- CaZrP (space group P4/nmm): GGA-PBEsol cell volume 128.7 Å³, number of formula units Z 2, volume per atom 21.45 Å³
- C6Cl4O2 (space group P2_1/c): r2SCAN+D3(BJ) cell volume V 398.4 Å³, number of formula units Z 2, volume per atom 16.60 Å³
- Ta2Os (space group I4/mmm): r²SCAN volume of the unit cell 99.60 Å³, number of atoms in the cell 6
- CuCo2Ni (space group R-3m): EAM (force field) conventional cell volume (hexagonal axes, 12 atoms) 134.8 Å³, volume per atom 11.23 Å³
- HfZrO4 (space group P2_12_12): SevenNet-0 (machine-learned potential) conventional cell volume 152.3 Å³, number of atoms in the cell 12
- NaLi2C3 (space group Imm2): r²SCAN cell volume V (24 atoms) 346.5 Å³
- Zr2Cd (space group I4/mmm): GGA-PBE cell volume (Z = 2) 134.5 Å³
- AuScO2 (space group P6_3/mmc): HSE cell volume V 110.6 Å³, number of atoms in the cell 8
- Cu2InGa (space group P4/mmm): HSE unit cell volume 63.45 Å³, number of formula units Z 1
- K6Ir2O9 (space group P2_1/c): r²SCAN unit cell volume (Z = 4) 1196 Å³
- VTi2Si3C6 (space group P3m1): r²SCAN cell volume V (12 atoms) 137.5 Å³
- BAl3AsSb3 (space group R3m): GGA-PBEsol cell volume V (hexagonal axes) 592.5 Å³, number of atoms in the cell 24
- NbAl (space group P-6m2): PET-OMat-S (machine-learned potential) unit cell volume (2 atoms) 34.93 Å³
- zinc-blende InSb (space group F-43m): r²SCAN volume of the conventional unit cell (Z = 4) 281.8 Å³, volume per atom 35.23 Å³
- Hf2Rh (space group I4/mcm): PET-MAD-S 1.6 (machine-learned potential) unit cell volume (12 atoms) 230.7 Å³
- C6N16 (space group P6_3/m): r²SCAN cell volume 569.8 Å³, number of atoms in the cell 44, volume per atom 12.95 Å³
- spinel Hf3N4: GGA-PBEsol unit-cell volume 730.1 Å³, number of formula units Z 8
- Ag2ZnBr2Cl2 (space group F-43m): r²SCAN unit cell volume (Z = 8) 1385 Å³
- YTiVIr2 (space group F222): HSE12s unit-cell volume 365.1 Å³, number of atoms in the cell 20
- Mo4Co3Ni5Sn4 (space group P-43m): SevenNet-0 (machine-learned potential) volume of the conventional unit cell (16 atoms) 231.5 Å³, volume per atom 14.47 Å³
- chalcopyrite ZnSiAs2 (space group I-42d): PET-OMAD-S+D3(BJ) (machine-learned potential) unit cell volume (Z = 4) 331.7 Å³
- bulk Janus 3R-MoSSe: PET-MAD-S 1.6+D3(BJ) (machine-learned potential) cell volume V (hexagonal axes, Z = 3) 171.1 Å³
- Mn3CuAu2Sn2 (space group Amm2): MACE-MPA-0 (machine-learned potential) unit cell volume 270.3 Å³, number of atoms in the cell 16, volume per atom 16.90 Å³
- Ba5Te3SSe (space group Cm): r²SCAN cell volume V 804.6 Å³, number of formula units Z 2, volume per atom 40.23 Å³
- ZnS (space group P6_3/mmc): GGA-PBE unit cell volume 66.98 Å³, number of formula units Z 2
- TiSSe (space group P3m1): rev-vdW-DF2 cell volume V 61.57 Å³, number of formula units Z 1
- Y2Ir6Be (space group Fm-3m): r²SCAN unit cell volume 563.8 Å³, number of formula units Z 4
- HfWO4 (space group I-4m2): SevenNet-0 (machine-learned potential) (remark: doubtful: it relaxed to a cell whose proportions differ from the given one's by over 8%) unit-cell volume 169.1 Å³, number of formula units Z 2, volume per atom 14.09 Å³
- Mg2CdZn3O6 (space group P31m): SevenNet-0 (machine-learned potential) volume of the conventional unit cell (Z = 1) 156.2 Å³
- Sr3CaF8 (space group I4/mmm): r²SCAN volume of the conventional unit cell 371.3 Å³, number of formula units Z 2
- RbCrON (space group I212121): r²SCAN cell volume V (Z = 4) 266.4 Å³, volume per atom 16.65 Å³
- ZnInCrS4 (space group Imma): r²SCAN unit cell volume (28 atoms) 551.6 Å³, volume per atom 19.70 Å³